Calculated properties

| Compound | Space group | Case | Theory | net magnetic moment change Δμ [μ_B] |
|---|---|---|---|---|
| BiZn2VO6 | P-1 | neutral Zn vacancy, site 2i at 0.28 0.39 0.67, Zn-rich | r²SCAN | 0.0 |
| La2NiRuO6 | P21/c, No. 14 | neutral vacancy on the nickel sublattice, in the nickel-rich limit | r2SCAN+U | 4 |